{"formula": "YSc3(BO3)4", "sg": "R32", "case": "(01-12) surface, ending in half a plane of O over ScBO (out of YScB2O2), half a plane of O and O, from the bulk band edges", "xc": "DFT-HSE06", "valence band maximum below the vacuum level [eV]": 7.78}